Within r2SCAN, triclinic P$_{10}$RaSi$_{7}$ (No. 1) is found to have a mean electron mass of 0.40 electron masses.
monoclinic CaMnO$_{12}$P$_{3}$Ti (No. 9) was studied in r²SCAN+U, where its energy above hull equals 15 meV/atom and its density equals 3.09 g/cm³.